Computed values

Cu₃ScY₂ (No. 123) was studied in BEEF-vdW, where its electronic density of states near the Fermi level (within about 0.2 eV) equals 0.635 states/eV per atom. Zn₃Co₂Mn (No. 65) (under biaxial strain of +1% in the (001) plane) was studied in DFT-PBEsol, where its electronic density of states near the Fermi level (within about 0.2 eV) equals 0.886 states/eV per atom, its DOS spin polarization near EF equals -58.20 %, its largest on-site spin moment equals 2.929 μ_B, its E(ε) − E(0) equals 1.159 meV atom⁻¹ and its mean biaxial stress (tension positive) equals 1.427 GPa. Within N12, CuNi₃Fe₂ (No. 123) is found to have an electronic density of states near the Fermi level (within about 0.2 eV) of 0.736 states/eV per atom, a DOS spin polarization near EF of -50.91 % and a largest on-site spin moment of 2.525 μ_B. CoAu3 (I4/mmm) was studied in r²SCAN-L (remark: not the ground state), where its electronic density of states near the Fermi level (within about 0.2 eV) equals 0.496 states/eV per atom, its mean Fermi velocity ⟨vF⟩ equals 4.499 10⁵ m/s, its DOS spin polarization near EF equals -43.36 % and its largest on-site spin moment equals 1.935 μ_B. Ni3In (Pm-3m) (-1% uniaxial strain along [110]) was studied in PBEsol+SOC, where its electronic density of states near the Fermi level (within about 0.2 eV) equals 1.072 states/eV per atom, its largest on-site spin moment equals 0.237 μ_B and its maximum magnitude of the site-projected orbital moment equals 0.020 μ_B. PtW₃ (No. 223) (under biaxial strain of +1% in the (001) plane) was studied in TM, where its electronic density of states near the Fermi level (within about 0.2 eV) equals 0.908 states/eV per atom, its E(ε) − E(0) equals 6.615 meV atom⁻¹ and its mean biaxial stress (tension positive) equals 6.697 GPa. lanthanum hexaboride (No. 221) was studied in rSCAN, where its electronic density of states near the Fermi level (within about 0.2 eV) equals 0.117 states/eV per atom. Within DFT-HSE06, Hf2Se3 (C2/m) is found to have an electronic density of states near the Fermi level (within about 0.2 eV) of 0.359 states/eV per atom. PbSiC3 (R-3m) was studied in DFT-HSE06, where its electronic density of states near the Fermi level (within about 0.2 eV) equals 0.093 states/eV per atom. Within DFT-r2SCAN, SnTi₂ (No. 194) (uniaxial strain ε = -3% along [11-20]) is found to have an electronic density of states near the Fermi level (within about 0.2 eV) of 0.512 states/eV per atom, an E(ε) − E(0) of 8.997 meV atom⁻¹ and a uniaxial stress (+ tensile, − compressive) of -5.115 GPa. Within DFT-r2SCAN, Ni₂NbMg (No. 225) (remark: doubtful) is found to have an electronic density of states near the Fermi level (within about 0.2 eV) of 0.936 states/eV per atom and an elastic modulus C44 of 73.86 GPa. IrCo₂Si₃ (No. 123) (at the lattice parameters of Ru₂IrSi₃) was studied in LAK, where its electronic density of states near the Fermi level (within about 0.2 eV) equals 0.268 states/eV per atom, its DOS spin polarization near EF equals 65.10 % and its largest on-site spin moment equals 1.251 μ_B. Within r²SCAN+SOC, MgLa2Zn3 (P4/mmm) (+1.5% shear strain between [110] and [001]) is found to have an electronic density of states near the Fermi level (within about 0.2 eV) of 0.765 states/eV per atom, an E(ε) − E(0) of 0.487 meV atom⁻¹ and a stress in shear of 0.453 GPa. Within DFT-r2SCAN, ruthenium monosilicide (No. 14) is found to have an electronic density of states near the Fermi level (within about 0.2 eV) of 0.473 states/eV per atom. Within r²SCAN+D3(BJ), AgTi₂ (No. 139) (uniaxial strain ε = -2.25% along [001]) is found to have an electronic density of states near the Fermi level (within about 0.2 eV) of 0.491 states/eV per atom, a mean Fermi velocity ⟨vF⟩ of 4.128 10⁵ m/s, an E(ε) − E(0) of 1.159 meV atom⁻¹ and a uniaxial stress (+ tensile, − compressive) of -1.330 GPa. anti-CdI2-type dititanium monoxide was studied in DFT (LDA), where its electronic density of states near the Fermi level (within about 0.2 eV) equals 0.359 states/eV per atom and its mean Fermi velocity ⟨vF⟩ equals 3.829 10⁵ m/s.